compound, space group, case, functional, remark, result
KAgMnBr6, P312, -, r2SCAN+U+rVV10, -, effective mass of conduction electrons within the a–b plane 3.2 m0
Hf2Co2Pt, P4/mbm, -, r2SCAN + spin-orbit coupling, -, spin part of the magnetisation 0.23 T
HfRhPdSn, F-43m, constrained to the HfRhNiSn lattice, HISS, without LO-TO splitting, maximum zone-center phonon frequency (no LO-TO splitting) 185 cm⁻¹
ordered Cd0.75Zn0.25Se, P-43m, F at the Se position, HSE06, -, (+1/0) thermodynamic transition level above the valence band edge 1.68 eV; (+1/0) thermodynamic transition level below the conduction band edge 0.02 eV
B-Ta2O5, C2/c, Ce on Ta's site, DD-RSH-CAM, -, "ZPL of the conduction-band-to-defect transition (initial charge state 0) 3.98 eV; reorganization energy for electron capture by the q = 0 defect 1.72 eV; ⟨ħω⟩ (e⁻ capture, initial q = 0) 52 meV; lower limit of the Huang-Rhys parameter for electron capture at q = 0 33.0; classical electron capture barrier for charge state 0 0.74 eV; emission peak energy for radiative electron capture in charge state 0 2.26 eV"
Cu3SbTe4, I-42m, -, HSE06, -, B (HSE06) 50 GPa; HSE06 shear modulus G 23 GPa; modulus of elasticity (HSE06) 60 GPa
Sr2Bi2O5(100) slab, P2_1/m, O termination above Bi, r2SCAN, -, out-of-plane displacement of outer oxygen atoms (positive away from the slab centre) -0.16 Å
MnFe3Al8, P4_2/mnm, NSP calculation, r2SCAN, -, B0 161 GPa
Tl2TcF7, C2/c, -, r2SCAN, -, calculated band gap 2.10 eV
FrSbCl4, C2/m, -, r2SCAN+rVV10, -, E_f -1.55 eV atom⁻¹
Ca3CoIrO6, C2/c, -, r2SCAN+U, -, E_f -2.31 eV atom⁻¹
EuAmV2O8, I-4m2, -, r2SCAN, -, "Drude plasma frequency 0.31 eV; Fermi velocity vF (rms) 0.23 ×10⁵ m/s; resistivity–mean free path product (ρλ) 144 ×10⁻¹⁶ Ω m²; ħω_p,min 0.19 eV; maximum plasma frequency 0.47 eV; electrical resistivity times electron mean free path (ρ·λ) for transport along the best axis 69.0 ×10⁻¹⁶ Ω m²"
Rb2ZrCl2Br4, C2/m, +2% [010] uniaxial strain, PBEsol, -, strain-induced change in total energy 0.843 meV/atom; uniaxial stress σ (positive in tension) 0.409 GPa
SrMg2H6, P4/mmm, "Sb substituting for Mg, 1 in 8", r2SCAN, -, total spin magnetic moment of the cell 1 μ_B
LaTiTaO6, C2, -, r2SCAN, signs depend on the cell's orientation, frequency-doubling coefficient d23 1.89 pm/V; frequency-doubling coefficient d22 -1.22 pm/V; frequency-doubling coefficient d14 -0.79 pm/V; frequency-doubling coefficient d16 0.57 pm/V
BaCoPaO5, C2/c, -, HSE06, -, magnitude of the largest Co magnetic moment within atomic spheres 2.94 μ_B; magnitude of the largest O magnetic moment within atomic spheres 0.18 μ_B